Computed values

Task: estimate the r2SCAN+rVV10 result for Li$_2$MnN$_2$ (I$\bar{4}$).
Answer: total spin moment 0.00 μB/formula unit

Q: What does r²SCAN give for Ni$_2$HfSb (P6$_3$/mmc)?
A: The total spin moment is 0.00 μB/formula unit.

Q: What does vdW-DF2 give for Fe$_3$Ge (Pm$\bar{3}$m)?
A: The total magnetic moment is 6.76 μB per formula unit.

Q: What does r2SCAN+rVV10 give for SnTe$_3$ (P2$_1$/m)?
A: The magnetic moment is 0.00 μB/formula unit.

Task: estimate the HSE result for Ni$_2$MnFe (Pmm2) (remark: another spin order may be lower).
Answer: net magnetic moment 7.89 μB per formula unit

Q: What does DFT-LDA give for FePbTeO$_6$ (P$\bar{3}$1m) (remark: another spin order may be lower)?
A: The magnetic moment per formula unit is 2.22 μB.

Q: What does r²SCAN give for Sr3CaV2O9 (P-62c)?
A: The magnetic moment per formula unit is 0.00 μB.

Task: estimate the r²SCAN result for Ba$_5$Sr$_{24}$ (R3m).
Answer: magnetic moment 0.00 μB/formula unit